First-principles data

- YZrZn2 [Fm-3m]: DFT-HSE06 heat of formation -0.3 eV/atom
- orthorhombic Pd2B(010) deposited on orthorhombic yttrium fluoride (111): r2SCAN+rVV10 (remark: this method failed a lab check: work of separation) interfacial work of separation 0.67 J m⁻²
- barium actinium iridium oxide Ba2AcIrO6 [C2/m, No. 12]: DFT-r2SCAN energy above the ground-state hull 4 meV per atom, cohesive energy 5.65 eV/atom, ρ 8.01 g/cm³, spin-orbit-corrected formation energy per atom -2.492 eV/atom
- rocksalt barium telluride [Fm-3m, No. 225], electrons: HSE06+SOC Seebeck coefficient (1e+18 cm⁻³ doping, 600 K) -575 uV/K, Seebeck coefficient (1e+19 cm⁻³ doping, 600 K) -377 uV/K, Seebeck coefficient (1e+20 cm⁻³ doping, 600 K) -189 uV/K, Seebeck coefficient (1e+21 cm⁻³ doping, 600 K) -57 uV/K
- Ba-Sr compound Ba6Sr5 [Immm, No. 71]: DFT-r2SCAN magnetic moment 0.0 μB per atom
- MoWPt4Pd4 [P21/m], 2 + 2 superlattice: GAM DOS within ~0.4 eV of E_F 0.787 states/eV per atom
- ZnN2H4Te [P21]: r2SCAN+rVV10 effective mass of electrons 0.48 m_e
- Ga2Te2S [Cc, No. 9]: DFT-HSE06 calculated energy gap 1.7 eV
- Hf3Ni3AlGeAs [C222_1, No. 20]: Meep, on r2SCAN with the gap of HSE06 optical transmission through the wire-grid polarizer (WGP) at 365 nm 58 %
- Cd5Se3Te2 [Imm2], on the lattice of Hg5Se3Te2: SevenNet-0+D3(BJ) (machine-learned potential) lowest zone-center optical phonon frequency (negative if imaginary) 26.55 cm^-1
- cesium potassium cadmium phosphide CsKCd2P2 [P-3m1, No. 164]: r2SCAN+rVV10 shifted to the HSE06 gap ordinary refractive index at 589 nm 3.26, real part of the refractive index for E ∥ c at 589 nm 2.50
- Ni5GeSi [P4/mmm, No. 123]: PET-OMat-S (machine-learned potential) heat of formation -0.3 eV/atom
- lanthanum manganese cobalt silicide LaMnCoSi2 [P4/nmm, No. 129]: DFT-r2SCAN magnetic moment 0.0 μB per atom
- LaPdGa2Si [I4mm]: PET-MAD-S 1.6 (machine-learned potential) lowest zone-center optical phonon frequency (negative if imaginary) 92.84 cm^-1
- NbCrC2 [R-3m]: DFT-PBEsol G-modulus 207 GPa, Young's modulus 502 GPa
- CaYMn2O6 [Pmn21]: DFT-HSE06 calculated energy gap 0.0 eV